crystal; symmetry; case; method; result
CoLaNi2; R-3m, No. 166; -; r2SCAN; "shear modulus 26.5 GPa; E 72.9 GPa; Poisson ratio 0.38; mass per unit volume 7.43 g/cm^3; bulk modulus (K) 97.2 GPa; A_U 6.3"
BaSr2RuO5; Immm; -; r2SCAN; maximum spin moment within an atomic sphere 1.09 μB
AlCr2O7Sr2Y; Ima2, No. 46; -; r2SCAN+U; "m_e* (DOS) 0.95 m_0; effective DOS N_c (T = 300 K) 2.3e+19 cm^-3; E(next same-spin CB) − E(lowest CB) 0.49 eV; effective mass of holes 2.1 m_0; m*_DOS,h 7.2 m_0; N_v at room temperature 4.9e+20 cm^-3"
Cu3La3Sb4; I-43d, No. 220; 300 K; r2SCAN; "isotopically pure lattice thermal conductivity 2.7 W/(m·K); phonon thermal conductivity κ_ph in grains of size 100 nm 1.9 W/(m·K); lattice thermal diffusivity α_L 1.5 mm²/s; isochoric heat capacity per unit volume 1.67 MJ/(m³ K); heat-capacity-weighted anharmonic linewidth (% of frequency) 1.1"